Simulation summary

MoRu3 (P63/mmc)
functional: r2SCAN
average frequency weighted by the Mo partial VDOS: 168 cm^-1
average frequency weighted by the Ru partial VDOS: 183 cm^-1

Bi₂Sn₄Se₇ (C2/m, #12)
functional: r2SCAN+rVV10
DOS-weighted average phonon frequency ωav: 91 cm^-1
Debye characteristic temperature from the first moment of the phonon spectrum: 174 K
width of the largest phonon bandgap: 0 cm^-1
energy of zero-point lattice vibrations: 16.9 meV/atom
mass-specific isochoric heat capacity at 298 K: 0.220 kJ/(kg K)